Calculated properties

MnNi7As2Te2 (I4/mmm)
functional: DFT-r2SCAN
states at Fermi level with spin-orbit coupling: 0.48 per eV per atom

MgPdAl2 (Cmcm)
functional: DFT-r2SCAN
formation energy: -0.54 eV per atom

YPS (No. 62), hole transport
functional: r2SCAN + spin-orbit coupling
remark: The undoped crystal's own electrons and holes change the coefficient by 10 μV/K or more up to 10¹⁹ per cm³ at 600 K and up to 10²⁰ at 900 K, and the second set's often at heavier doping and lower temperature too. Those values, of which some even have their sign reversed, hang on the gap, and on giving electrons and holes the same relaxation time. r2SCAN usually makes a gap too narrow. HSE06 gives these bands a gap of 0.89 eV
highest power factor over relaxation time (300 K): 11 ×10¹⁰ W/(m K² s)
highest power factor over relaxation time (600 K): 24 ×10¹⁰ W/(m K² s)
highest power factor over relaxation time (900 K): 33 ×10¹⁰ W/(m K² s)

Fe2TlKBr8 (No. 2)
functional: DFT-HSE06
sizes of the largest moments within atomic spheres (Fe): 3.93 μB
sizes of the largest moments within atomic spheres (Br): 0.14 μB